First-principles data

PbZn3Te4 in P-43m
functional: HSE06
unit cell volume (Z = 1): 267.4 Å³